DFT results

We ran DFT-PBEsol on Magnéli phase W18O49 and found that its cell volume is 883.1 Å³, its number of atoms in the cell is 67 and its volume per atom is 13.18 Å³.